{"formula": "Ba2HfTiO6", "sg": "P4mm", "xc": "r2SCAN", "cell volume V [Å³]": 138.0, "number of formula units Z": 1}
{"formula": "Hf4BP3", "sg": "Pm-3m", "xc": "r2SCAN", "cell volume V [Å³]": 135.1, "number of atoms in the cell": 8, "volume per atom [Å³]": 16.89}
{"formula": "MgZnPI", "sg": "P3m1", "xc": "PBEsol", "unit cell volume (Z = 1) [Å³]": 111.2}
{"formula": "ordered AlTe0.5Se0.5", "sg": "C2", "xc": "PBEsol", "conventional cell volume (24 atoms) [Å³]": 528.7}
{"formula": "Cs3AgTe2", "sg": "R-3c", "xc": "r2SCAN", "unit cell volume (hexagonal axes) [Å³]": 1930, "number of formula units Z": 6}
{"formula": "Bi3GeVMoO12", "sg": "P21/m", "xc": "r2SCAN", "unit cell volume [Å³]": 560.2, "number of atoms in the cell": 36}
{"formula": "LaZn3C2", "sg": "P6/mmm", "xc": "PET-OMat-S (machine-learned potential)", "cell volume [Å³]": 84.44, "number of atoms in the cell": 6}
{"formula": "purple plague (AuAl2)", "xc": "PBEsol", "volume of the unit cell (Z = 4) [Å³]": 216.3}
{"formula": "ZrFeBC", "sg": "P4/nmm", "xc": "PBEsol", "remark": "not the ground state", "cell volume V [Å³]": 84.28, "number of atoms in the cell": 8}
{"formula": "CaPdF6", "sg": "R-3", "xc": "r2SCAN", "unit cell volume (hexagonal axes, 24 atoms) [Å³]": 341.5, "volume per atom [Å³]": 14.23}
{"formula": "Sr2Te3", "sg": "P-1", "xc": "optB88-vdW", "unit cell volume [Å³]": 188.8, "number of formula units Z": 1}
{"formula": "MgZn5SeTe5", "sg": "P3m1", "xc": "LDA", "volume of the unit cell [Å³]": 332.2, "number of atoms in the cell": 12}
{"formula": "Sc3RuGa2Zn3", "sg": "P-62m", "xc": "r²SCAN-L", "unit cell volume (Z = 1) [Å³]": 156.2, "volume per atom [Å³]": 17.35}
{"formula": "InAl3N3As", "sg": "P3m1", "xc": "PBE", "unit cell volume (8 atoms) [Å³]": 117.1, "volume per atom [Å³]": 14.63}
{"formula": "Nb2MoC3", "sg": "P-3m1", "xc": "r2SCAN", "conventional cell volume (Z = 1) [Å³]": 65.64}
{"formula": "HfZr2NbO8", "sg": "R-3m", "xc": "r²SCAN+rVV10", "cell volume (hexagonal axes) [Å³]": 384.0, "number of atoms in the cell": 36}
{"formula": "NaLaHf2O6", "sg": "Imm2", "xc": "PBEsol", "cell volume V (20 atoms) [Å³]": 260.8}
{"formula": "AgIn", "sg": "P3m1", "xc": "SCAN", "unit cell volume (4 atoms) [Å³]": 83.10}
{"formula": "La2TeO6", "sg": "P2_12_12_1", "xc": "r2SCAN", "conventional cell volume (Z = 4) [Å³]": 545.0}
{"formula": "Ta4CN3", "sg": "Pm-3m", "xc": "r2SCAN", "unit cell volume [Å³]": 85.92, "number of formula units Z": 1}
{"formula": "TiCo2Ir", "sg": "P4/mmm", "xc": "r2SCAN", "volume of the unit cell (Z = 1) [Å³]": 51.08}
{"formula": "Ba3BiO5", "sg": "C2/m", "xc": "r²SCAN+rVV10", "unit cell volume [Å³]": 699.1, "number of formula units Z": 4}
{"formula": "Ca2FeO3Cl", "sg": "P4/nmm", "xc": "r²SCAN+D3(BJ)", "unit-cell volume (Z = 2) [Å³]": 198.3, "volume per atom [Å³]": 14.16}
{"formula": "ordered Sn0.75Si0.25", "sg": "Pmma", "xc": "LDA", "unit cell volume (8 atoms) [Å³]": 234.0}
{"formula": "Cd8Zn2SeS7Te2", "sg": "C2", "xc": "Stillinger-Weber (force field)", "volume of the unit cell (40 atoms) [Å³]": 1027, "volume per atom [Å³]": 25.67}
{"formula": "CoAg4Cu3", "sg": "P3m1", "xc": "PET-OMat-S (machine-learned potential)", "unit cell volume (Z = 1) [Å³]": 118.9}
{"formula": "Sc2GeTe4", "sg": "R-3m", "xc": "HSE06+D3(BJ)", "volume of the unit cell (hexagonal axes) [Å³]": 594.3, "number of formula units Z": 3}
{"formula": "MgPbHg2Te4", "sg": "I-42m", "xc": "PET-MAD-S 1.6+D3(BJ) (machine-learned potential)", "cell volume V [Å³]": 597.7, "number of formula units Z": 2}
{"formula": "KAg3Te2", "sg": "C2/m", "xc": "r²SCAN+rVV10", "conventional cell volume [Å³]": 649.9, "number of atoms in the cell": 24, "volume per atom [Å³]": 27.08}
{"formula": "Ti3Mo2Pt", "sg": "P4/mmm", "xc": "PET-OMat-S (machine-learned potential)", "conventional cell volume [Å³]": 94.69, "number of formula units Z": 1}
{"formula": "Cs2AuICl6", "sg": "I4/mmm", "xc": "r²SCAN+rVV10", "unit cell volume [Å³]": 675.4, "number of formula units Z": 2}
{"formula": "ScRh3B", "sg": "Pm-3m", "xc": "LDA", "unit cell volume (Z = 1) [Å³]": 66.13}